Within perturbation theory (r²SCAN), Na2Sr3P4 [P21/c, No. 14] is found to have an electronic permittivity, as AMSET was given it of 7.2.
Within r²SCAN+rVV10, RbKNa2Bi2Si2O7(CO3)2 [P2, No. 3] is found to have a density of 4.60 g/cm³, an energy above competing phases of 33 meV/atom and a cohesive energy of 5.17 eV/atom.
Within hybrid DFT (HSE06), Sr2ZnNSb [P21/m, No. 11] is found to have a calculated widest gap near the Fermi level of 1.041 eV and a calculated gap between filled and empty levels of 1.041 eV.
Within MACE-MPA-0 (machine-learned potential), KLaSn2O6 [I-42m, No. 121] is found to have a lowest optical phonon at the zone centre (negative if imaginary) of -111.3 cm⁻¹.
Within DFT (r2SCAN), Ta3WMn8 [P1, No. 1] is found to have a volume of 13.9 Å³/atom.
Within DFT (r2SCAN), SnSbF5 [Cc, No. 9] is found to have a distance to the next valence band of 0.37 eV.
Within r²SCAN+rVV10 with HSE06 band edges, P-3m1 Ta2C(01-11) on P42/mbc PdSe(110) (remark: this method failed a lab check: a barrier's change between two metals on one substrate) is found to have an electron barrier of 0.18 eV and a hole barrier of 0.72 eV.
A substitutional Pd impurity at the Pt site (PdPt) (site 2 of 3) in RhPt3Zn4 [P4/mmm, No. 123] (8.33% Pd substitution) was studied in DFT (r2SCAN), where its density of states within about 0.4 eV of the Fermi level equals 0.240 states/eV per atom.